Computed values

Within GGA-PBEsol, CO$_2$ (C2) is found to have a ΔH$_f$ of -0.98 eV/atom.
Within HSE06+D3, Be$_2$PoTe (P$\bar{4}$m2) is found to have a ΔH$_f$ of -0.27 eV/atom.